Simulation summary

At the r²SCAN level, LaYIn4 in F-43m shows a real part of the dielectric constant at a wavelength of 633 nm of -2.3 and an optical dielectric constant (imaginary part, 633 nm) of 34.